Calculated properties

Crystal, Space group, Theory, Result
Nb3Mo, Pm-3m, r2SCAN meta-GGA, unit cell volume (Z = 1) 71.80 Å³
RbAgSe, P63/mmc, DFT (PBEsol), unit cell volume (6 atoms) 172.4 Å³
HfZrRh2Sb2, Pm, r2SCAN meta-GGA, unit cell volume (24 atoms) 495.6 Å³
RuCu, P-6m2, PET-MAD-S 1.6 (machine-learned potential), unit cell volume 25.61 Å³; number of formula units Z 1; volume per atom 12.80 Å³
Sc2BPS6, R3, r2SCAN+rVV10, unit cell volume (hexagonal axes) 600.3 Å³; number of formula units Z 3; volume per atom 20.01 Å³
K2HSBr, P21/m, MACE-MPA-0 (machine-learned potential), unit cell volume (10 atoms) 290.0 Å³
K5Se3, I4/m, r2SCAN+rVV10, unit cell volume 982.1 Å³; number of formula units Z 4
CsDyZnTe3, Cmcm, optB86b-vdW, unit cell volume (24 atoms) 845.5 Å³
BaZnBi2, I4/mmm, r2SCAN meta-GGA, unit cell volume 518.2 Å³; number of formula units Z 4
GaZr4Se8, R-3m, r2SCAN+rVV10, "unit cell volume (hexagonal axes, 39 atoms) 1000 Å³"
KLiBeCl4, Ama2, DFT (PBE), unit cell volume 721.3 Å³; number of formula units Z 4
Cu2Se, P43212, DFT (PBEsol), unit cell volume 189.2 Å³; number of formula units Z 4
Ti2Fe2Rh2GaAl, P-4m2, r2SCAN meta-GGA, unit cell volume 104.0 Å³; number of atoms in the cell 8
Ti5SnIn2O2, I4/mmm, r2SCAN+D3(BJ), unit cell volume (Z = 2) 315.2 Å³; volume per atom 15.76 Å³
GaAlN2, R-3m, DFT (PBEsol), unit cell volume (hexagonal axes) 106.2 Å³; number of formula units Z 3
EuMg2Au, Cmcm, HSE06 hybrid DFT, unit cell volume 411.1 Å³; number of formula units Z 4; volume per atom 25.69 Å³
LaIr2Al2, I4/mmm, rev-vdW-DF2, unit cell volume (Z = 2) 191.1 Å³; volume per atom 19.11 Å³
In6NP4As, P3m1, DFT (PBEsol), unit cell volume 289.1 Å³; number of atoms in the cell 12; volume per atom 24.09 Å³
Ni3IrO5, Cmcm, r2SCAN+U, unit cell volume (Z = 4) 376.6 Å³
KLiCd3S4, R3m, HSEsol, unit cell volume (hexagonal axes) 634.2 Å³; number of formula units Z 3
TiNb2O3, P4/mmm, r2SCAN+U, unit cell volume (Z = 1) 72.48 Å³
ordered Hg0.5Zn0.5Se, R3m, Stillinger-Weber (force field), "unit cell volume (hexagonal axes, 24 atoms) 607.0 Å³; volume per atom 25.29 Å³"
Cs4As3, Cmcm, r2SCAN+rVV10, unit cell volume 1118 Å³; number of formula units Z 4
InB3N2As2, Pmm2, rev-vdW-DF2, unit cell volume 116.2 Å³; number of formula units Z 1; volume per atom 14.52 Å³
Au2GaSb, I-42d, PET-OMat-S (machine-learned potential), unit cell volume (Z = 4) 365.6 Å³
Rb2VCl4F2, C2/m, r2SCAN+U+rVV10, unit cell volume (Z = 2) 437.4 Å³
RbPuBr3, Pnma, r2SCAN+U, unit cell volume (Z = 4) 707.4 Å³
TaSi2C2Sn, P3m1, DFT (PBE), unit cell volume (6 atoms) 86.86 Å³; volume per atom 14.48 Å³
TiTa2B4, Immm, r2SCAN meta-GGA, unit cell volume (14 atoms) 141.2 Å³; volume per atom 10.09 Å³
Ba2AgSbO6, I4/m, MACE-MPA-0 (machine-learned potential), unit cell volume 313.1 Å³; number of formula units Z 2
RbSi, P3m1, r2SCAN+D3(BJ), unit cell volume (4 atoms) 144.9 Å³
CoCuSn4, P4/mmm, MACE-MPA-0 (machine-learned potential), unit cell volume 128.4 Å³; number of atoms in the cell 6